First-principles data

- Zr2TiS3H3Cl3 (Cm, monoclinic): HSE06+D3(BJ) unit-cell volume (Z = 2) 368.0 Å³
- Li6NCl3 (P-3m1, trigonal): HSE06 unit cell volume 141.1 Å³, number of formula units Z 1
- GaAlSb2 (Cm, monoclinic): r2SCAN unit cell volume (24 atoms) 701.4 Å³
- Na6CuS4 (P6_3mc, hexagonal): PET-OMat-S (machine-learned potential) cell volume 471.4 Å³, number of atoms in the cell 22, volume per atom 21.43 Å³
- La5RhGe2 (Pbam, orthorhombic): r2SCAN unit-cell volume (16 atoms) 467.8 Å³
- Cr8GeSi13 (Cm, monoclinic): PBE unit cell volume 567.2 Å³, number of formula units Z 2, volume per atom 12.89 Å³
- Sr2ZrNbO6 (P4/mmm, tetragonal): r2SCAN unit cell volume 137.4 Å³, number of atoms in the cell 10
- Cs4K2SbP (P-6m2, hexagonal): PET-OMAD-S+D3(BJ) (machine-learned potential) volume of the unit cell 324.3 Å³, number of atoms in the cell 8
- LaAg2Ga2 (I4/mmm, tetragonal): r2SCAN conventional cell volume 210.3 Å³, number of atoms in the cell 10, volume per atom 21.03 Å³
- YRh4In3 (P4/mmm, tetragonal): r2SCAN unit cell volume (Z = 1) 137.4 Å³, volume per atom 17.18 Å³
- PtS2 (platinum disulphide) (Pnnm, orthorhombic): SevenNet-0 (machine-learned potential) (remark: doubtful: it relaxed to a cell whose proportions differ from the given one's by over 8%) unit cell volume (Z = 2) 105.4 Å³
- Fe2Ni3 (C2/m, monoclinic): r2SCAN+rVV10 conventional cell volume 109.6 Å³, number of formula units Z 2, volume per atom 10.96 Å³
- Ag9Cu (C2/m): PBEsol unit-cell volume 322.8 Å³, number of atoms in the cell 20, volume per atom 16.14 Å³
- K2Li2ThS4 (C2/m, monoclinic): r2SCAN+D4+SOC conventional cell volume 432.4 Å³, number of formula units Z 2, volume per atom 24.02 Å³
- Pa2Ru3Ge (R-3m, rhombohedral): r2SCAN unit cell volume (hexagonal axes) 314.5 Å³, number of atoms in the cell 18, volume per atom 17.47 Å³
- Sr2HfSnO6 (Fm-3m): PBE cell volume V 563.1 Å³, number of atoms in the cell 40
- Ba2PdO4 (Cmmm, orthorhombic): PBEsol unit-cell volume 265.3 Å³, number of atoms in the cell 14, volume per atom 18.95 Å³
- Ta4W (I4/m, tetragonal): EAM (force field) conventional cell volume (10 atoms) 175.1 Å³, volume per atom 17.51 Å³
- HoAu2 (I4/mmm): r2SCANh volume of the conventional unit cell 122.0 Å³, number of formula units Z 2
- MgScCuZn (F-43m): PET-MAD-S 1.6 (machine-learned potential) conventional cell volume 267.6 Å³, number of formula units Z 4, volume per atom 16.73 Å³
- Li2Pd3B (P4332): r2SCAN cell volume V 310.6 Å³, number of formula units Z 4
- LaCu3O6 (Cccm, orthorhombic): r2SCAN cell volume V 554.8 Å³, number of formula units Z 4
- Li2TiGeO5 (P1): r2SCAN unit cell volume 188.3 Å³, number of formula units Z 2
- wurtzite zinc monoselenide: CHGNet 0.3.0 (machine-learned potential) unit cell volume 94.87 Å³, number of atoms in the cell 4